Simulation summary

With PBEsol+DMFT, we obtain for Pd6In2SnSb (space group P-6m2) an electronic specific heat coefficient C_el/T of 11.64 mJ/(mol K²).
Calculations on Sr3Pd2Ag4 (space group C2/m) with DFT-r2SCAN yield a convex hull distance ΔE_hull of 41 meV per atom, an E_coh per atom of 3.16 eV per atom, a Fermi-level density of states of 0.31 per eV per atom, a bare electronic specific heat coefficient γ of 6.57 mJ/(mol K²) and a density of 6.61 g cm⁻³.
Calculations on a (0001) thin film of cobalt metal (Co) (around 10 angstroms thick, outermost cobalt swapped out for iron) with PBEsol+DMFT yield an electronic specific heat coefficient C_el/T of 19.24 mJ/(mol K²).
Calculations on BaS2F10 (space group C2/c) with r2SCAN+rVV10 yield a C_V at 50 K of 73 J/(mol K), a C_V at 100 K of 136 J/(mol K), a C_V at 200 K of 217 J/(mol K), a C_V at 298 K of 260 J/(mol K), a C_V at 600 K of 304 J/(mol K) and a C_V at 1000 K of 316 J/(mol K).
Calculations on NbHf2Te3SSe2 (space group Cm) with PBEsol+DMFT yield an electronic specific heat coefficient C_el/T of 10.566 mJ/(mol K²).
Calculations on Na3Ca2WO6 (space group C2/m) with r2SCAN+U yield a C_V at 50 K of 30 J/(mol K), a C_V at 100 K of 100 J/(mol K), a C_V at 200 K of 199 J/(mol K), a C_V at 298 K of 244 J/(mol K), a C_V at 600 K of 283 J/(mol K) and a C_V at 1000 K of 293 J/(mol K).
With DFT-r2SCAN, we obtain for Ni12IrZn3 (space group P4/mmm) a convex hull distance ΔE_hull of 15 meV per atom, an E_coh per atom of 4.29 eV per atom, a Fermi-level density of states of 0.78 per eV per atom, a bare electronic specific heat coefficient γ of 29.3 mJ/(mol K²), a density of 10.17 g cm⁻³ and a formation energy per atom including spin-orbit coupling of -0.086 eV per atom.
With DFT-r2SCAN, we obtain for Mn3CoAs4 (space group P2/m) a convex hull distance ΔE_hull of 33 meV per atom, an E_coh per atom of 3.60 eV per atom, a Fermi-level density of states of 0.34 per eV per atom, a bare electronic specific heat coefficient γ of 6.40 mJ/(mol K²) and a density of 6.57 g cm⁻³.
Calculations on V4ZnAl (space group P4/mmm) with DFT-r2SCAN yield a convex hull distance ΔE_hull of 124 meV per atom, an E_coh per atom of 4.05 eV per atom, a Fermi-level density of states of 0.54 per eV per atom, a bare electronic specific heat coefficient γ of 7.62 mJ/(mol K²) and a density of 5.86 g cm⁻³.
With DFT-r2SCAN, we obtain for HfFe6Ge4Si2 (space group P6/mmm) a convex hull distance ΔE_hull of 0.0 meV per atom, an E_coh per atom of 4.81 eV per atom, a Fermi-level density of states of 0.30 per eV per atom, a bare electronic specific heat coefficient γ of 9.1 mJ/(mol K²), a density of 8.23 g cm⁻³ and a formation energy per atom including spin-orbit coupling of -0.257 eV per atom.
Calculations on Tb6OsI10 (space group P-1) with r2SCAN+rVV10 yield a vibrational contribution to the entropy at 50 K of 182 J/(mol K), a vibrational contribution to the entropy at 100 K of 400 J/(mol K), a vibrational contribution to the entropy at 200 K of 670 J/(mol K), a vibrational contribution to the entropy at 298 K of 835 J/(mol K), a vibrational contribution to the entropy at 600 K of 1127 J/(mol K) and a vibrational contribution to the entropy at 1000 K of 1345 J/(mol K).
With DFT-r2SCAN, we obtain for SrRuAl11 (space group C2/m) a convex hull distance ΔE_hull of 44 meV per atom, an E_coh per atom of 3.90 eV per atom, a Fermi-level density of states of 0.38 per eV per atom, a bare electronic specific heat coefficient γ of 11.7 mJ/(mol K²) and a density of 3.60 g cm⁻³.